## Sr2Al3O6F in P-1
DFT (r2SCAN) results
45 component of the elastic stiffness tensor in Voigt notation: 3.9 GPa
46 component of the elastic stiffness tensor in Voigt notation: -0.4 GPa
56 component of the elastic stiffness tensor in Voigt notation: 0.1 GPa

## BaRh2P2 in I4/mmm
DFT (r2SCAN) results
mean interband ε″ (800–2500 nm): 15

## Hg2TeO3 in Pma2, CB electrons
HSE06 + spin-orbit coupling results
thermopower at 300 K for a doping level of 1e+18 cm⁻³: -498 uV/K
thermopower at 300 K for a doping level of 1e+19 cm⁻³: -304 uV/K
thermopower at 300 K for a doping level of 1e+20 cm⁻³: -131 uV/K
thermopower at 300 K for a doping level of 1e+21 cm⁻³: -36 uV/K

## Zr-Nb-Ir compound ZrNb4Ir5 in P4/mmm
DFT (r2SCAN) results
zirconium electric field gradient (Vzz): -7.49 ×10²¹ V/m²
asymmetry parameter of the electric field gradient at Zr: 0.00
magnitude of the Zr quadrupole coupling constant: 31.9 MHz
highest pure quadrupole resonance frequency of zirconium: 9.56 MHz

## gallium vanadium oxide (GaV2O5) in C2/c
r2SCAN+U results
root-mean-square displacement of Ga along one axis at 0 K: 0.036 Å
root-mean-square displacement of V along one axis at 0 K: 0.041 Å
root-mean-square displacement of O along one axis at 0 K: 0.058 Å

## Sr-Mg-In compound Sr3MgIn2 in Cmmm
DFT (r2SCAN) results
ΔEf: -0.39 eV/atom

## ZrLiCsBr4Cl2 in C2
DFT (r2SCAN) results
softest optical mode frequency at q = 0 (negative if unstable): 23.25 cm⁻¹
direction-averaged optical dielectric constant: 2.821
static refractive index n(0) averaged over directions: 1.680

## thallium lanthanum tungsten oxide (TlLaW2O8) in C2/m
r2SCAN shifted to the HSE06 gap results
refractive index n along [010] at λ = 589 nm: 2.21
refractive index at 589 nm at 22° to the c axis: 2.22
589 nm refractive index along an indicatrix axis inclined at 14° to a: 2.30

## barium tantalum oxide (BaTa2O6) in Pmma, CB electrons
HSE06 + spin-orbit coupling results
thermopower at 900 K for a doping level of 1e+18 cm⁻³: -662 uV/K
thermopower at 900 K for a doping level of 1e+19 cm⁻³: -464 uV/K
thermopower at 900 K for a doping level of 1e+20 cm⁻³: -268 uV/K
thermopower at 900 K for a doping level of 1e+21 cm⁻³: -94 uV/K

## CoAl (110) [Pm-3m]/Ru (10-10) [P63/mmc] stack
r2SCAN+rVV10 results
ideal work of separation: 4.66 J/m²
shortest interatomic distance across the interface: 2.17 Å
Φ(film) − Φ(substrate): 0.164 eV

## Y8Ge3PTe4 in R-3m
r2SCAN+rVV10 results
unscreened plasma energy of the conduction electrons: 2.70 eV
lowest bare plasma energy over all polarisations: 2.47 eV
lowest plasmon energy: 0.71 eV
optical transparency window width ΔE above the plasmon: 0.01 eV
solar absorptivity of the opaque material: 64 %
VLT (10 nm film): 41 %

## LiAu3ZrTe4 in P-43m
r2SCAN+rVV10 results
occupation n_5p per Te atom: 4.5
centre of gravity of the occupied Te 5p states with respect to the top of the valence band: -3.08 eV

## C6H4N2O7 in P21
r2SCAN+rVV10 results
44 component of the elastic stiffness tensor in Voigt notation: 15.0 GPa
55 component of the elastic stiffness tensor in Voigt notation: 18.1 GPa
66 component of the elastic stiffness tensor in Voigt notation: 14.0 GPa
15 component of the elastic stiffness tensor in Voigt notation: 14.0 GPa
25 component of the elastic stiffness tensor in Voigt notation: -3.5 GPa
35 component of the elastic stiffness tensor in Voigt notation: 9.9 GPa

## silver indium chloride (AgInCl5) in C2/c
r2SCAN+rVV10 results
me* at 12° from c: 10 m0
me*[010]: 11 m0
electron effective mass at 12° from the normal to the bc plane: 34 m0

## Rb2AgS3C3N3 in P21/c, (001) slab, S termination above Ag, from the bulk band edges
hybrid DFT (HSE06) results
valence band maximum below the vacuum level: 6.00 eV

## Ca2Rh3Al in R-3m
DFT (r2SCAN) results
ΔEf: -0.65 eV/atom

## Mo-Co-Rh compound Mo2Co3Rh3 in Pm
DFT (r2SCAN) results
D(EF): 0.61 per eV per atom

## interface of KNbO3 with SrZr0.5Ge0.5O3, coherently strained to (001)-oriented SrZr0.5Ge0.5O3
a dielectric-dependent hybrid + spin-orbit coupling results
VBO (first layer relative to the second layer): 0.301 eV
calculated bandgap of the first layer: 2.935 eV
calculated bandgap of the second layer: 6.727 eV

## Sn2GeSe3 in C2/m, Immm order
DFT-PBEsol results
cell volume per atom: 24.6 Å³/atom

## tetragonal VCeO4 in I41/amd, at 600 K
r2SCAN+U results
frequency at 50% cumulative lattice thermal conductivity: 63 cm⁻¹
frequency at 90% cumulative lattice thermal conductivity: 174 cm⁻¹

## magnesium tantalum niobium nitride (Mg3Ta2NbN6) in C2/m
r2SCAN+SOC results
ΔEf: -1.25 eV/atom

## La-Mg-Ir compound La3Mg4Ir4 in Immm
DFT (r2SCAN) results
Re(ε) at 633 nm: -1.3
Im(ε) at 633 nm: 27

## tetragonal perovskite HfSrO3
HSE06+BSE results
exciton binding energy (lowest direct state): 0.546 eV
BSE refractive index at 589 nm: 2.132

## scandium hafnium silicide (Sc3HfSi8) in Pmm2
DFT (r2SCAN) results
reflectance at 450 nm: 48 %
reflectance at 550 nm: 54 %
reflectance at 633 nm: 56 %
reflectance at 650 nm: 56 %